Simulation summary

corundum-type Mg4Nb2O9 / harmonic phonons in HSE06 (as a correction to r2SCAN's) / S_vib (298 K, HSE06): 238 J/(mol K) / harmonic vibrational specific heat C_v at T = 298 K calculated with HSE06: 276 J/(mol K) / upper-to-lower edge frequency ratio of the lowest phonon band gap (HSE06, 1 if no gap): 1 / highest Γ-point phonon frequency without LO-TO splitting (HSE06): 825 cm⁻¹ / HSE06 imaginary soft-mode frequency (most negative value, 0 if none): 0 cm⁻¹ / lowest zone-center optical phonon frequency (HSE06, imaginary shown as negative): 89 cm⁻¹
Al2Ca3Ge3 [Cmcm, #63] / r²SCAN / energy above the ground-state hull: 53 meV/atom / atomisation energy per atom: 3.71 eV atom⁻¹ / total density of states (TDOS) at E_F: 0.05 per eV per atom / γ_band: 1.04 mJ/(mol K²) / D_calc: 3.57 g/cm3
half-Heusler CuMgSb / PBEsol / direction-averaged CLTE at 300 K: 15.77 ppm/°C / Grüneisen parameter at 300 K: 1.756 / C_P(T = 300 K): 72.99 J/(mol K) / entropy (298.15 K): 102.63 J/(mol K)
Y6FeGe2 [P-62m] / r²SCAN / energy above the ground-state hull: 65 meV/atom / atomisation energy per atom: 4.61 eV atom⁻¹ / total density of states (TDOS) at E_F: 0.48 per eV per atom / γ_band: 10.17 mJ/(mol K²) / D_calc: 5.28 g/cm3